At the r²SCAN level, La4GeBi (#15) shows a dNN(La–Ge) of 3.15 Å and a dNN(La–Bi) of 3.38 Å.

According to LDA, SrCa2SSe2 (Immm) (-2.4% biaxial strain in the (001) plane) has an E(ε) − E(0) of 11.10 meV per atom and a direction-averaged in-plane stress σip (positive for tension) of -3.073 GPa.

At the r²SCAN+rVV10 with HSE06 band edges level, the tetragonal ZrS(001)/scheelite-type SrZnF4(001) interface (remark: this method failed a lab check: a barrier's change between two metals on one substrate) shows an electron barrier height of 0.741 eV and a hole barrier height of 6.92 eV.

According to r²SCAN, HgAg2OCl2 (#36) has a Vzz at the Ag nucleus of -8.64 ×10²¹ V/m², an EFG asymmetry parameter η at the Ag site of 0.31, a Vzz at the O nucleus of -12.6 ×10²¹ V/m², an EFG asymmetry parameter η at the O site of 0.32, a magnitude of the O quadrupole coupling constant of 7.78 MHz and a highest ν_NQR(O) of 2.29 MHz.

At the r²SCAN level, MgScVS4 (Imma) shows a bulk modulus of 79 GPa.

According to r²SCAN, LaCoRu (Imma) has a La atomic magnetic moment μ(La) of -0.15 μB, a Co atomic magnetic moment μ(Co) of 1.76 μB and a Ru atomic magnetic moment μ(Ru) of 0.69 μB.

At the HSE06+SOC level, holes in MoP2O8 (P21212) (remark: The holes are so heavy that they may hop rather than move in bands, which the calculation assumes) shows a max. power factor/τ (T = 300 K) of 1.6 ×10¹⁰ W/(m K² s), a max. power factor/τ (T = 600 K) of 0.93 ×10¹⁰ W/(m K² s) and a max. power factor/τ (T = 900 K) of 0.74 ×10¹⁰ W/(m K² s).

According to r²SCAN, BaPdCuAl (R3m) has an E_form of -0.49 eV/atom.